I41md NbAs(001) on I41/amd TiO2(112) by r²SCAN+rVV10 with HSE06 band edges (remark: this method failed a lab check: a barrier's change between two metals on one substrate) → barrier height Φ<sub>Bp</sub> 3.41 eV
crystalline Zr<sub>3</sub>TiN<sub>4</sub>/a-ZrO<sub>2</sub> stack, interfacial oxygen 4.5 nm⁻² by r²SCAN with HSE06 band edges (remark: a learned potential made the glass; doubtful) → barrier height Φ<sub>Bp</sub> 3.671 eV
Mn3Ir on amorphous HfO2 by r²SCAN with HSE06 band edges (remark: a learned potential made the glass; doubtful) → barrier height Φ<sub>Bp</sub> 3.644 eV
a-Zr<sub>0.6</sub>La<sub>0.4</sub>O<sub>1.8</sub>/GaN insulator-semiconductor interface by r²SCAN with hybrid band edges (remark: a learned potential made the glass) → hole tunneling barrier 0.865 eV
a-Al<sub>0.7</sub>Ta<sub>0.3</sub>O<sub>1.8</sub>/4H-SiC insulator-semiconductor interface by r²SCAN with hybrid band edges (remark: a learned potential made the glass) → hole tunneling barrier 2.891 eV
largely disordered Ca/a-ZrO<sub>2</sub> stack, interfacial oxygen 7 nm⁻² by r²SCAN with HSE06 band edges (remark: a learned potential made the glass; doubtful) → barrier height Φ<sub>Bp</sub> 4.392 eV
crystalline CrTi on amorphous ZrO2 by r²SCAN with HSE06 band edges (remark: a learned potential made the glass; doubtful) → barrier height Φ<sub>Bp</sub> 4.229 eV
amorphous B0.8Dy0.2O1.5 on 4H-SiC by r²SCAN with hybrid band edges (remark: a learned potential made the glass; 4f levels left out) → hole tunneling barrier 3.09 eV
Pt3Ti on amorphous HfO2 by r²SCAN with HSE06 band edges (remark: a learned potential made the glass; doubtful) → barrier height Φ<sub>Bp</sub> 3.285 eV
NiSb/a-SiO<sub>2</sub> stack by r²SCAN with HSE06 band edges (remark: a learned potential made the glass; doubtful) → barrier height Φ<sub>Bp</sub> 4.65 eV
a-Y<sub>0.6</sub>B<sub>0.4</sub>O<sub>1.5</sub>/GaN insulator-semiconductor interface by r²SCAN with hybrid band edges (remark: a learned potential made the glass) → hole tunneling barrier 1.46 eV
a-Si<sub>0.9</sub>Ga<sub>0.1</sub>O<sub>1.67</sub>N<sub>0.19</sub>/4H-SiC insulator-semiconductor interface by r²SCAN with hybrid band edges (remark: a learned potential made the glass) → hole tunneling barrier 2.743 eV
Co<sub>3</sub>Zr/a-HfO<sub>2</sub> stack by r²SCAN with HSE06 band edges (remark: a learned potential made the glass; doubtful) → barrier height Φ<sub>Bp</sub> 4.04 eV
GaSi on amorphous ZrO2 by r²SCAN with HSE06 band edges (remark: a learned potential made the glass; doubtful) → barrier height Φ<sub>Bp</sub> 4.01 eV
a-B<sub>0.7</sub>Ca<sub>0.3</sub>O<sub>1.35</sub>/GaN insulator-semiconductor interface by r²SCAN with hybrid band edges (remark: a learned potential made the glass) → hole tunneling barrier 1.737 eV
largely disordered LuZr on amorphous HfSiO4 with 2 O/nm² between them by r²SCAN with HSE06 band edges (remark: a learned potential made the glass; doubtful) → barrier height Φ<sub>Bp</sub> 5.061 eV
Ir/a-Al<sub>2</sub>O<sub>3</sub> stack by r²SCAN with HSE06 band edges (remark: a learned potential made the glass; doubtful) → barrier height Φ<sub>Bp</sub> 3.51 eV
MoN/a-HfSiO<sub>4</sub> stack by r²SCAN with HSE06 band edges (remark: a learned potential made the glass; doubtful) → barrier height Φ<sub>Bp</sub> 4.38 eV
Nb<sub>3</sub>Cu/a-ZrO<sub>2</sub> stack by r²SCAN with HSE06 band edges (remark: a learned potential made the glass; doubtful) → barrier height Φ<sub>Bp</sub> 3.964 eV
crystalline W<sub>3</sub>MoC<sub>4</sub>/a-ZrO<sub>2</sub> stack, interfacial oxygen 4.5 nm⁻² by r²SCAN with HSE06 band edges (remark: a learned potential made the glass; doubtful) → barrier height Φ<sub>Bp</sub> 2.97 eV
Cmcm TaB(111) on R3c BiAlO3(11-20) by r²SCAN+rVV10 with HSE06 band edges (remark: this method failed a lab check: a barrier's change between two metals on one substrate) → barrier height Φ<sub>Bp</sub> 2.73 eV
a-SrTiO<sub>3</sub>/4H-SiC insulator-semiconductor interface by r²SCAN with hybrid band edges (remark: a learned potential made the glass) → hole tunneling barrier 2.592 eV
NbPt/a-HfSiO<sub>4</sub> stack by r²SCAN with HSE06 band edges (remark: a learned potential made the glass; doubtful) → barrier height Φ<sub>Bp</sub> 4.54 eV
amorphous Al0.7Ga0.3O1.5 on monolayer WSe2 by r²SCAN with hybrid band edges (remark: a learned potential made the glass; this method failed its lab check) → hole tunneling barrier 4.136 eV
Ta<sub>3</sub>La/a-Al<sub>2</sub>O<sub>3</sub> stack by r²SCAN with HSE06 band edges (remark: a learned potential made the glass; doubtful) → barrier height Φ<sub>Bp</sub> 4.989 eV
Rh3Ru on amorphous HfO2 by r²SCAN with HSE06 band edges (remark: a learned potential made the glass; doubtful) → barrier height Φ<sub>Bp</sub> 3.35 eV
crystalline Os/a-HfSiO<sub>4</sub> stack, interfacial oxygen 7 nm⁻² by r²SCAN with HSE06 band edges (remark: a learned potential made the glass; doubtful) → barrier height Φ<sub>Bp</sub> 2.944 eV
crystalline Hf<sub>3</sub>ZrC<sub>4</sub>/a-ZrO<sub>2</sub> stack, interfacial oxygen 2 nm⁻² by r²SCAN with HSE06 band edges (remark: a learned potential made the glass; doubtful) → barrier height Φ<sub>Bp</sub> 4.32 eV
a-Lu<sub>0.8</sub>Al<sub>0.2</sub>O<sub>1.5</sub>/GaN insulator-semiconductor interface by r²SCAN with hybrid band edges (remark: a learned potential made the glass) → hole tunneling barrier 1.271 eV
IrSc on amorphous SiO2 by r²SCAN with HSE06 band edges (remark: a learned potential made the glass; doubtful) → barrier height Φ<sub>Bp</sub> 5.89 eV
crystalline Hf<sub>3</sub>YC<sub>4</sub>/a-Al<sub>2</sub>O<sub>3</sub> stack, interfacial oxygen 7 nm⁻² by r²SCAN with HSE06 band edges (remark: a learned potential made the glass; doubtful) → barrier height Φ<sub>Bp</sub> 4.302 eV
NiSi<sub>3</sub>/a-Al<sub>2</sub>O<sub>3</sub> stack by r²SCAN with HSE06 band edges (remark: a learned potential made the glass; doubtful) → barrier height Φ<sub>Bp</sub> 4.344 eV